Computed values

rhombohedral Au4Mg2LaCa (R-3m, no. 166)
functional: r2SCAN
g(EF): 0.52 per eV per atom

trigonal Zr4CSb2P (P-3m1, no. 164)
functional: r2SCAN
g(EF): 0.54 per eV per atom